DFT results

- stannite-type Cu2ZnGeTe4: r2SCAN meta-GGA density 5.92 g/cm³, energy above competing phases 12 meV/atom, cohesive energy 3.01 eV/atom [experiment: density 6.067 g/cm³ (stannite, 300 K, X-ray)]
- VFe3Al2 (P-3m1), double counting: fixed, bands: r2scan, kelvin: 600: r2SCAN+DMFT at 600 K with a fixed double counting, paramagnetic, with an assumed rate for phonons (remark: with mostly assumed scattering) resistivity at 600 K by DMFT 124 μΩ cm, paramagnet's Seebeck coefficient at 600 K by DMFT 30 μV/K
- BaCuCoF6 (C2): r2SCAN+U and HSE06 static dielectric constant 8
- Ni2CuSn (I4/mmm): r2SCAN meta-GGA lattice constant a 3.857 Å, lattice constant c 6.951 Å, density 9.621 g/cm³, mean distance to the nearest neighbour 2.596 Å, shortest distance from Cu to its first shell of neighbours 2.596 Å, longest distance from Cu to its first shell of neighbours 2.728 Å
- SrIn2NpCl8 (P2/m): r2SCAN+rVV10 field gradient Vzz (Sr) -1.77 ×10²¹ V/m², field gradient's asymmetry (Sr) 0.47, quadrupole coupling size (Sr) 13.1 MHz, highest NQR line (Sr) 2.14 MHz, field gradient Vzz (In) 1.13 ×10²¹ V/m², field gradient's asymmetry (In) 0.20
- TiIrPdAl (I-4m2): r2SCAN meta-GGA field gradient Vzz (Ti) -0.29 ×10²¹ V/m², field gradient's asymmetry (Ti) 0.00, quadrupole coupling size (Ti) 1.71 MHz, highest NQR line (Ti) 0.366 MHz, field gradient's asymmetry (Pd) 0.00
- 1T-NbS2, double counting: fixed, bands: r2scan, kelvin: 600: r2SCAN+DMFT at 600 K with a fixed double counting magnetic ions' share of the states at the poorer edge of the gap by DMFT, taken as 0 if there is no gap or a wide band sets it 0.00 %
- Ca2Ag5Zn2Al (P4/mbm): r2SCAN meta-GGA interband ε2 (0.5 eV) 136, interband ε2 (0.75 eV) 65, interband ε2 (1 eV) 35, interband ε2 (1.25 eV) 20, interband ε2 (1.5 eV) 14, interband ε2 (2 eV) 7.5
- FrNaSO4 (P21/m): r2SCAN meta-GGA nearest neighbours (S–O) 1.48 Å, nearest neighbours (Na–O) 2.29 Å, nearest neighbours (Fr–O) 3.17 Å
- BaMg3Rh2 (P6/mmm): r2SCAN meta-GGA unscreened plasma energy of free electrons 3.48 eV, least unscreened plasma energy over polarisations 2.54 eV, lowest plasmon 7.28 eV, sunlight absorbed by an opaque piece 45 %, daylight through a 10 nm film 33 %, width of hyperbolic range 0.00 eV
- spinel ZnGa2O4: DD-r2SCANH with spin-orbit coupling calculated band gap 5.6 eV
- Ta3IrAl2C (Fd-3m): r2SCAN meta-GGA interband ε2 (3 eV) 15, interband ε2 (5 eV) 7.9